We ran r2SCAN+U on VCs3F6 [R-3m] and found that its vanadium site moment is 1.54 μB.